Within r2SCAN meta-GGA, RaGe<sub>4</sub>O<sub>9</sub> (space group Pna2<sub>1</sub>) is found to have a STH binding energy of 1.01 eV and a depth of the in-gap state of the self-trapped hole of 2.62 eV.

Within r2SCAN meta-GGA, TmCuO<sub>2</sub> (space group P6<sub>3</sub>/mmc) is found to have a STH binding energy of 0.09 eV and a depth of the in-gap state of the self-trapped hole of 0.76 eV.

Within r2SCAN meta-GGA, Ge<sub>2</sub>SiO<sub>6</sub> (space group P4<sub>2</sub>/mnm) is found to have a STH binding energy of 0.10 eV and a depth of the in-gap state of the self-trapped hole of 0.94 eV.